a dielectric-dependent hybrid with spin–orbit coupling predicts that the Ba$_{0.5}$Pb$_{0.5}$ZrO$_{3}$/Sr$_{0.5}$Pb$_{0.5}$HfO$_{3}$ interface on a (001) Sr$_{0.5}$Pb$_{0.5}$HfO$_{3}$ substrate has a hole barrier from the first layer into the second of -0.190 eV, a calculated first layer's gap of 4.21 eV and a calculated second layer's gap of 4.27 eV.
HSE06 with spin–orbit coupling gives the MgZnO (37.5% Mg)/zinc oxide interface on a (10$\bar{1}$0) ZnO substrate (remark: this method failed a lab check: barrier for holes) a hole barrier from the first layer into the second of -0.368 eV.
HSE06 with spin–orbit coupling predicts that the HgCdS (6.25% Hg)/AlAsSb (62.5% Sb) interface on a (110) InP substrate has a hole barrier from the first layer into the second of -1.633 eV, a calculated first layer's gap of 1.957 eV and a calculated second layer's gap of 1.280 eV.
a dielectric-dependent hybrid with spin–orbit coupling gives the sodium niobate/silver tantalate interface on a (001) AgTaO$_{3}$ substrate a hole barrier from the first layer into the second of -0.604 eV, a calculated first layer's gap of 3.394 eV and a calculated second layer's gap of 3.324 eV.
a dielectric-dependent hybrid with spin–orbit coupling predicts that β-Al0.25In0.5Ga1.25O3/β-Al0.75In0.25GaO3 on β-Ga2O3(010) (remark: this method failed a lab check: barrier for holes) has a hole barrier from the first layer into the second of 0.139 eV.
a dielectric-dependent hybrid with spin–orbit coupling predicts that the BaTi$_{0.5}$Ge$_{0.5}$O$_{3}$/Ba$_{0.5}$Sr$_{0.5}$TiO$_{3}$ interface on a (001) BaTi$_{0.5}$Ge$_{0.5}$O$_{3}$ substrate has a hole barrier from the first layer into the second of -0.127 eV, a calculated first layer's gap of 4.279 eV and a calculated second layer's gap of 3.278 eV.
HSE06 with spin–orbit coupling predicts that GaAs0.9375P0.0625/In0.4375Al0.5625P on GaAs(001) has a hole barrier from the first layer into the second of 0.784 eV, a calculated first layer's gap of 1.354 eV and a calculated second layer's gap of 2.177 eV.
HSE06 with spin–orbit coupling predicts that the aluminum nitride/gallium nitride interface on a (0001) Al$_{0.6875}$Ga$_{0.3125}$N substrate (remark: this method failed a lab check: barrier for holes) has a hole barrier from the first layer into the second of -0.771 eV. In the lab, the interface of AlN with GaN shows a valence band offset of 0.8 eV (GaN's edge is the higher, film, GaN/AlN growth order, on SiC or Al2O3, in situ XPS).
a dielectric-dependent hybrid with spin–orbit coupling predicts that the KNb$_{0.25}$Sb$_{0.75}$O$_{3}$/lanthanum gallate interface on a (001) SrTiO$_{3}$ substrate has a hole barrier from the first layer into the second of -0.622 eV, a calculated first layer's gap of 3.645 eV and a calculated second layer's gap of 5.777 eV.
a dielectric-dependent hybrid with spin–orbit coupling gives the β-(Al0.375Ga0.625)2O3/β-(Al0.625Ga0.375)2O3 interface on a ($\bar{2}$01) β-(Al0.375Ga0.625)2O3 substrate (remark: this method failed a lab check: barrier for holes) a hole barrier from the first layer into the second of 0.155 eV.
a dielectric-dependent hybrid with spin–orbit coupling predicts that the strontium germanate/Sr$_{0.5}$Pb$_{0.5}$GeO$_{3}$ interface on a (001) Sr$_{0.5}$Pb$_{0.5}$GeO$_{3}$ substrate has a hole barrier from the first layer into the second of -0.841 eV, a calculated first layer's gap of 2.461 eV and a calculated second layer's gap of 1.280 eV.
a dielectric-dependent hybrid with spin–orbit coupling gives the Ba$_{0.5}$Pb$_{0.5}$SnO$_{3}$/Ba$_{0.5}$Ca$_{0.5}$SnO$_{3}$ interface on a (001) Ba$_{0.5}$Ca$_{0.5}$SnO$_{3}$ substrate a hole barrier from the first layer into the second of 0.678 eV, a calculated first layer's gap of 3.117 eV and a calculated second layer's gap of 4.005 eV.
a dielectric-dependent hybrid with spin–orbit coupling predicts that the β-(Al$_{0.125}$Ga$_{0.875}$)$_{2}$O$_{3}$/β-Al$_{0.25}$In$_{0.25}$Ga$_{1.5}$O$_{3}$ interface on a (010) β-Al$_{0.25}$In$_{0.25}$Ga$_{1.5}$O$_{3}$ substrate (remark: this method failed a lab check: barrier for holes) has a hole barrier from the first layer into the second of 0.034 eV.
a dielectric-dependent hybrid with spin–orbit coupling gives the β-AlIn$_{0.25}$Ga$_{0.75}$O$_{3}$/β-Ga$_{2}$O$_{3}$ interface on a (001) β-Al$_{0.25}$Ga$_{1.75}$O$_{3}$ substrate (remark: this method failed a lab check: barrier for holes) a hole barrier from the first layer into the second of -0.133 eV.
a dielectric-dependent hybrid with spin–orbit coupling gives the LaGa$_{0.75}$Sc$_{0.25}$O$_{3}$/lanthanum scandate interface on a (001) SrSnO$_{3}$ substrate a hole barrier from the first layer into the second of 0.027 eV, a calculated first layer's gap of 6.161 eV and a calculated second layer's gap of 6.173 eV.
a dielectric-dependent hybrid with spin–orbit coupling predicts that the β-Ga2O3/β-(Al0.375Ga0.625)2O3 interface on a (010) β-(Al0.375Ga0.625)2O3 substrate (remark: this method failed a lab check: barrier for holes) has a hole barrier from the first layer into the second of -0.032 eV.
a dielectric-dependent hybrid with spin–orbit coupling gives the La$_{0.5}$Bi$_{0.5}$LuO$_{3}$/BiYO$_{3}$ interface on a (001) La$_{0.5}$Bi$_{0.5}$LuO$_{3}$ substrate a hole barrier from the first layer into the second of -0.210 eV, a calculated first layer's gap of 3.986 eV and a calculated second layer's gap of 3.620 eV.